First-principles data

Calculations on hole carriers in tetragonal PrPt<sub>3</sub>B (No. 99) with r²SCAN with spin–orbit coupling (remark: The undoped crystal's own electrons and holes change the coefficient by 10 μV/K or more up to 10²¹ per cm³ at 300 K, up to 10²¹ at 600 K and up to 10²¹ at 900 K, and the second set's often at heavier doping and lower temperature too. Those values, of which some even have their sign reversed, hang on the overlap, and on giving electrons and holes the same relaxation time. r2SCAN can close a real gap. In the DFT code and without spin-orbit coupling, HSE06 gives these bands no gap) yield a thermopower at 900 K for a doping level of 1e+18 cm⁻³ of -4 uV/K, a thermopower at 900 K for a doping level of 1e+19 cm⁻³ of -4 uV/K, a thermopower at 900 K for a doping level of 1e+20 cm⁻³ of -4 uV/K and a thermopower at 900 K for a doping level of 1e+21 cm⁻³ of 2 uV/K.
With DFT-r2SCAN, we obtain for monoclinic NdGaGe<sub>2</sub>O<sub>7</sub> (No. 14) a C<sub>11</sub> of 193 GPa, a C<sub>12</sub> of 87.2 GPa, a C<sub>13</sub> of 103 GPa, a C<sub>22</sub> of 298 GPa, a C<sub>23</sub> of 113 GPa and a C<sub>33</sub> of 239 GPa.
With DFT-HSE06, we obtain for Si5C2Ge2Sn (R3m) a formation energy of 0.51 eV atom⁻¹.
Calculations on a neutral vacant Zn site (VZn) in monoclinic RhZn<sub>13</sub> (No. 12) (Zn-rich chemical potentials, position 4i, (x, y, z) = (0.39, 0, 0.57)) with DFT-r2SCAN yield a formation energy of the unrelaxed defect of 0.67 eV and a net moment change of 0.0 Bohr magnetons.
Calculations on tetragonal BeCd<sub>4</sub>S<sub>5</sub> (No. 119) with DFT-r2SCAN yield a min. optical phonon freq. at Γ (imag. as negative) of 40.00 cm-1, an average electronic part of the relative permittivity of 5.432 and a directionally averaged long-wavelength refractive index of 2.331.
With DFT-r2SCAN, we obtain for monoclinic Nb<sub>4</sub>CTe<sub>5</sub> (No. 12) a volume-specific absorption cross-section σ<sub>abs</sub>/V of a small sphere in H₂O (400–700 nm) of 12 μm²/μm³ and a volume-specific absorption cross-section σ<sub>abs</sub>/V of a small sphere in H₂O (700–1350 nm) of 5.7 μm²/μm³.
Calculations on a-Zr<sub>0.7</sub>La<sub>0.3</sub>O<sub>1.85</sub> in contact with InAlAs<sub>2</sub> with dielectric-dependent PBE0 (remark: a learned potential made the glass; this method failed its lab check) yield a theoretical insulator band gap of 5.728 eV.
With DFT-r2SCAN, we obtain for cubic Na<sub>10</sub>SrSi<sub>12</sub> (No. 217) an energy above the convex hull of 61 meV atom⁻¹, a cohesive energy per atom of 3.04 eV atom⁻¹ and a ρ of 2.04 g/cm³.
With DFT-PBEsol, we obtain for Be2CuAlTe4 (I-42m) (at 3 GPa) a min. optical phonon freq. at Γ (imag. as negative) of 71.53 cm-1, an average electronic part of the relative permittivity of 8.719 and a directionally averaged long-wavelength refractive index of 2.953.
With PET-OMAD-S (machine-learned potential), we obtain for tetragonal YRu<sub>2</sub>GeAs (No. 107) an average volume per atom of 17.2 Å³/atom.
With DFT-r2SCAN, we obtain for Ir4Zn5 (I4/mmm) an avg. Bader charge (Ir) of -0.53 e and an avg. Bader charge (Zn) of 0.42 e.
Calculations on a substitutional N impurity at the O site (NO) in rhombohedral Ba<sub>2</sub>SrTeO<sub>6</sub> (No. 148) with r²SCAN with HSE06 band edges (remark: further charges may be stable) yield a (0/1−) acceptor level above the valence band of 2.45 eV and a (0/1−) acceptor level below the conduction band of 2.83 eV.